compound; space group; functional; remark; result
RbYHgO3; P21/m, no. 11; DFT-r2SCAN; -; "unit-cell volume 232.9 Å³; number of atoms in the cell 12"
Na3AsSe3; R3c, no. 161; DFT-PBEsol; -; volume of the conventional unit cell (hexagonal axes, 42 atoms) 1025 Å³
Hf3SiS8; C2/m, no. 12; r2SCAN+rVV10; -; "cell volume 1092 Å³; number of atoms in the cell 48; volume per atom 22.74 Å³"
CsTlAl2O4; R3, no. 146; DFT-r2SCAN; -; "cell volume V (hexagonal axes) 383.0 Å³; number of formula units Z 3"
Hg3PoF6; P1, no. 1; rev-vdW-DF2; -; "unit cell volume 203.9 Å³; number of atoms in the cell 10"
B12AsP; R3m; PET-OMAD-S (machine-learned potential); -; "volume of the conventional unit cell (hexagonal axes, 42 atoms) 375.3 Å³; volume per atom 8.936 Å³"
ordered HgSe0.125S0.125Te0.75; Amm2, no. 38; PBE+D3(BJ); -; unit cell volume (32 atoms) 1029 Å³
NdCu3Al2; Cmmm, no. 65; DFT-r2SCAN; -; "volume of the conventional unit cell 195.6 Å³; number of formula units Z 2; volume per atom 16.30 Å³"
GaAl5P5As; Cm, no. 8; DFT-PBEsol; -; "conventional cell volume 498.6 Å³; number of formula units Z 2"
BaMgSbH; P3m1, no. 156; optB88-vdW; -; "cell volume (4 atoms) 103.8 Å³; volume per atom 25.95 Å³"
BaGa2H2; P-3m1; DFT-r2SCAN; -; "cell volume V 87.50 Å³; number of formula units Z 1"
Ca2AuIn3; Pmm2; DFT-r2SCAN; -; "unit cell volume 153.2 Å³; number of formula units Z 1"
TaSb2PO10; Amm2; DFT-PBEsol; -; "unit cell volume (Z = 2) 411.7 Å³; volume per atom 14.70 Å³"
NbPd2Pt; Pmn21, no. 31; DFT-r2SCAN; -; "unit cell volume 123.1 Å³; number of formula units Z 2; volume per atom 15.39 Å³"
Ba9Sc2Si6O24; R-3, no. 148; DFT-r2SCAN; -; "unit-cell volume (hexagonal axes) 1859 Å³; number of atoms in the cell 123"
Hg3As2Br2; P-1; r2SCAN+D3(BJ); -; volume of the unit cell (Z = 1) 210.0 Å³
Hf3Sn; Pm-3m; DFT-PBEsol; -; cell volume V (4 atoms) 83.97 Å³
bcc In; -; DFT-r2SCAN; -; unit-cell volume (2 atoms) 53.03 Å³
CsSnS3; P-1, no. 2; DFT-r2SCAN; -; cell volume (Z = 2) 324.3 Å³
VMo3S7Se; P3m1, no. 156; r2SCAN+D3(BJ); -; unit-cell volume (Z = 1) 216.9 Å³
In3Ga3P2As4; Pm, no. 6; DFT-PBEsol; -; "conventional cell volume 292.5 Å³; number of formula units Z 1; volume per atom 24.38 Å³"
ZrAu4; I4/m, no. 87; HSEsol+SOC; -; cell volume V (Z = 2) 173.0 Å³
CaS; P63/mmc; BEEF-vdW; -; "unit cell volume 96.07 Å³; number of formula units Z 2"
Zn2FeOCl5; Pmm2, no. 25; r2SCAN+U+rVV10; -; "volume of the conventional unit cell 380.3 Å³; number of atoms in the cell 18"
ordered PbSe0.5Te0.5; Fd-3m, no. 227; DFT-PBEsol; -; volume of the conventional unit cell (64 atoms) 1966 Å³
Ni2In3; P-3m1, no. 164; DFT-r2SCAN; -; "volume of the conventional unit cell 87.97 Å³; number of formula units Z 1; volume per atom 17.59 Å³"
perovskite GdScO3; -; DFT-HSE06; -; unit cell volume (20 atoms) 250.0 Å³
ScWN3; R3c; DFT-r2SCAN; -; cell volume (hexagonal axes, 30 atoms) 346.5 Å³
PtIrGeSi3; Cm; PET-OMat-S (machine-learned potential); -; "unit-cell volume 198.2 Å³; number of atoms in the cell 12"
FeNiO2; C2/m, no. 12; SevenNet-l3i5 (machine-learned potential); doubtful: it relaxed to a cell whose proportions differ from the given one's by over 8%; "unit cell volume 81.20 Å³; number of atoms in the cell 8"
HgSnTeO6; P42nm, no. 102; r2SCAN+rVV10; -; unit cell volume (18 atoms) 227.3 Å³
NaMnCr3S6; C2, no. 5; DFT-HSE06; -; conventional cell volume (22 atoms) 397.3 Å³